Task: estimate the r2SCAN+rVV10 result for AlIr₂Ge₂ in P3m1.
Answer: volume of the conventional unit cell 78.15 Å³ and number of atoms in the cell 5

Q: What does r2SCAN give for Na4ZnO3 in Cc?
A: The unit cell volume is 469.4 Å³, the number of formula units Z is 4 and the volume per atom is 14.67 Å³.

Task: estimate the HSEsol result for TaBaS₃ in P6₃/mmc.
Answer: unit cell volume (10 atoms) 227.3 Å³

Q: What does r2SCAN+U give for IrNiBa₂O₆ in Fm3̄m?
A: The cell volume (40 atoms) is 522.8 Å³.

Q: What does r2SCAN give for GaBiO₂ in R3̄m?
A: The cell volume V (hexagonal axes, Z = 3) is 173.4 Å³.

Task: estimate the r2SCAN+rVV10 result for BAsSe3 in P21/c.
Answer: cell volume V 524.6 Å³, number of atoms in the cell 20 and volume per atom 26.23 Å³

Task: estimate the PBEsol result for AlGaO₃ in R3.
Answer: volume of the unit cell (hexagonal axes) 548.4 Å³ and number of atoms in the cell 60

Task: estimate the PBE result for Sn₂ZrCu₂Ca in R3m.
Answer: unit cell volume (hexagonal axes) 392.5 Å³ and number of formula units Z 3

Q: What does HSE06 give for PdNaF₃ in P1̄?
A: The unit cell volume is 288.0 Å³ and the number of formula units Z is 4.

Q: What does r2SCAN give for pyrite-structured FeO₂?
A: The unit cell volume is 96.96 Å³ and the number of atoms in the cell is 12.

Q: What does PET-OMat-S (machine-learned potential) give for CoAl₃ in Pm3̄m?
A: The cell volume V is 54.34 Å³ and the number of formula units Z is 1.

Q: What does PBE0 give for CsF₃ in R3̄m?
A: The unit cell volume (hexagonal axes, Z = 3) is 245.6 Å³.

Q: What does HSE06 give for Rh₂Re in Immm?
A: The unit-cell volume is 82.18 Å³ and the number of formula units Z is 2.

Task: estimate the PET-OMAD-S (machine-learned potential) result for ordered In₀.₅Al₀.₅N in P3m1.
Answer: volume of the unit cell (4 atoms) 51.68 Å³ and volume per atom 12.92 Å³

Q: What does MACE-MPA-0 (machine-learned potential) give for Ta2NbTe6 in C2/m?
A: The cell volume V (Z = 2) is 491.7 Å³ and the volume per atom is 27.31 Å³.

Task: estimate the r2SCAN result for SnCoMgCaS₄ in P3m1.
Answer: unit cell volume (Z = 10) 1770 Å³

Task: estimate the EAM (force field) result for Cu₂Pt in P6̄2m.
Answer: cell volume (Z = 3) 110.7 Å³

Task: estimate the r2SCAN result for NaInO2 in P63/mmc.
Answer: cell volume 122.2 Å³ and number of atoms in the cell 8

Task: estimate the r2SCAN result for Sr₂BaAs₂ in Pnma.
Answer: cell volume (20 atoms) 775.6 Å³

Task: estimate the rigid-ion Morse (force field) result for AlLiO₂ in P4₁2₁2.
Answer: cell volume V (Z = 4) 160.3 Å³

Q: What does PET-MAD-S 1.6 (machine-learned potential) give for Ti4VC2N3 in R3m?
A: The unit cell volume (hexagonal axes, Z = 3) is 287.9 Å³.

Q: What does r2SCAN give for Ba(IO3)2 in Pa-3?
A: The cell volume V (36 atoms) is 838.8 Å³.

Task: estimate the r2SCAN result for AlRu in R3̄m.
Answer: unit-cell volume (hexagonal axes, Z = 3) 79.58 Å³ and volume per atom 13.26 Å³

Q: What does PBEsol give for ordered ScMg₀.₂₅Zn₀.₇₅Sn in Imm2?
A: The unit cell volume is 476.7 Å³ and the number of atoms in the cell is 24.

Task: estimate the PET-OMat-S (machine-learned potential) result for Al₂Ag₂NiRhTi₂ in P4mm.
Answer: unit cell volume (8 atoms) 123.0 Å³

Task: estimate the PET-OMAD-S (machine-learned potential) result for HgCdS₂ in Pmc2₁.
Answer: volume of the unit cell 200.1 Å³ and number of formula units Z 2

Q: What does PBEsol give for Hg4Se3Te in Pmm2?
A: The unit cell volume is 241.5 Å³, the number of formula units Z is 1 and the volume per atom is 30.18 Å³.

Task: estimate the LDA result for LaAlPAs in Cm.
Answer: unit cell volume 398.4 Å³ and number of formula units Z 4

Q: What does r2SCAN give for ZnAu₄Hf in P1̄?
A: The conventional cell volume is 104.8 Å³, the number of atoms in the cell is 6 and the volume per atom is 17.46 Å³.

Q: What does PBEsol give for Fe2Ga in Cmmm?
A: The conventional cell volume (6 atoms) is 71.04 Å³.

Task: estimate the PBE+D3 result for LaOBiS₂ in P4/nmm.
Answer: unit-cell volume (10 atoms) 230.2 Å³

Task: estimate the r2SCAN+D3(BJ) result for C₄H₁₂Br₄FeAs in F4̄3m.
Answer: unit cell volume 1334 Å³ and number of formula units Z 4